* InAlSb2 in R3m, Ge substituting for Al (site 2 of 2), 1 in 8: rVV10 (remark: doubtful) net spin moment of the cell 0.261 μB, largest spin moment on one atom 0.033 μB
* NaCdVO4 in Cmcm, P substituting for O (2-fold site), 1 in 16: r2SCAN+rVV10 net spin moment of the cell 1 μB